r2SCAN predicts that lanthanum stannate (P21/c, monoclinic) (remark: with most of the surface rearranged) has an elongation of the crystal's equilibrium form of 1.06, a flatness of the equilibrium crystal shape of 1.107, a Wulff area fraction of the main facet family of 23 %, an average surface energy of the equilibrium crystal shape of 0.84 J/m², a 5 nm particle formation energy of -2.516 eV/atom and a sphericity of the equilibrium crystal shape of 0.94.